formula & symmetry & case & theory & frequency below which heat is carried (50%) [cm-1] & frequency below which heat is carried (90%) [cm-1] \\
\hline
Sc2Te3 & Fddd & at 300 K & r2SCAN+rVV10 & 35 & 82 \\